Computed values

formula & space group & theory & result \\
\hline
Au4NBr & No. 215 & revPBE & volume of the conventional unit cell 148.9 Å³; number of formula units Z 1; volume per atom 24.82 Å³ \\
ZrHf4Co & P4/mmm & r2SCAN & unit cell volume (Z = 1) 120.4 Å³ \\
TiCrC2 & No. 166 & PBEsol & cell volume V (hexagonal axes, 12 atoms) 107.3 Å³; volume per atom 8.939 Å³ \\
post-perovskite calcium ruthenium trioxide & - & PET-OMAD-S (machine-learned potential) & unit cell volume (20 atoms) 218.2 Å³ \\
A-type lutetium sesquioxide & No. 164 & revPBE+D3 & unit-cell volume (5 atoms) 64.90 Å³ \\
TaIr3 & No. 139 & HSE06 & cell volume V 235.3 Å³; number of atoms in the cell 16 \\
Hf3Ru4In & No. 229 & r2SCAN & cell volume V 265.6 Å³; number of atoms in the cell 16 \\
AuPS4 & P-1 & PBE & unit-cell volume (Z = 2) 431.6 Å³ \\
Mn5Co & No. 47 & PBEsol & cell volume V 61.78 Å³; number of atoms in the cell 6; volume per atom 10.30 Å³ \\
alpha-Bi2SeO5 & No. 39 & r²SCAN+D3(BJ) & conventional cell volume 1013 Å³; number of formula units Z 8 \\
Li4Mg2ZnCdAs4 & No. 121 & HSE06 & unit cell volume 462.0 Å³; number of formula units Z 2; volume per atom 19.25 Å³ \\
Ti2S3O & No. 38 & SevenNet-l3i5 (machine-learned potential) & cell volume (12 atoms) 208.0 Å³ \\
HfSiO4 (hafnium(IV) silicate) & No. 164 & PBEsol & conventional cell volume 267.8 Å³; number of formula units Z 2; volume per atom 22.32 Å³ \\
InGa6TcSi8O28 & No. 1 & r2SCAN & cell volume (44 atoms) 494.6 Å³ \\
Nb3MnP4 & No. 187 & r²SCAN+rVV10 & cell volume 249.1 Å³; number of atoms in the cell 16 \\
AgHg2InTe3Se & No. 8 & r2SCAN & unit cell volume (Z = 2) 531.6 Å³; volume per atom 33.22 Å³ \\